Computed values

crystal; symmetry; system; method; calculated band-gap energy [eV]
Ca3Ag2Zn; Cmmm; (100) surface, 5.1 Å film; hybrid DFT (HSE06); 0.00
HgFeHF6; P1, No. 1; -; hybrid DFT (HSE06); 4.45
Sc5Ni; C2/m, No. 12; under 2 GPa; MS-B86bl; 0.00
K3MnIn3Br8; R-3m, No. 166; -; hybrid DFT (HSE06); 3.45
Ga6W11Te6S22; P-6, No. 174; -; hybrid DFT (HSE06); 1.20
NiSe2; C2/m; -; DFT (r2SCAN); 0.00
LaPt4Bi; F-43m; -; hybrid DFT (HSE06); 0.00
Ca2Y2Zn3; R-3m, No. 166; -; DFT (r2SCAN); 0.00
La6Ge2Se3S; C2/m, No. 12; -; hybrid DFT (HSE06); 0.00
CoNiCuIn; Pmmm; -; DFT (r2SCAN); 0.00
La6Ag3ZnIn3Se16; R3c, No. 161; -; r2SCANh; 2.73
Cd31SnSe24S8; Cm, No. 8; -; HSEsol; 0.95
Mg2Pt2ZnIn; P-4m2, No. 115; under 4 GPa; hybrid DFT (HSE06); 0.00
MgBe5S2Te4; P3m1; -; hybrid DFT (HSE06); 1.44
C24H16S2; P21/c, No. 14; under 0.5 GPa; HSE06+D3; 2.44
Rb3AgCu2F9; P-3m1, No. 164; -; DFT (r2SCAN); 0.06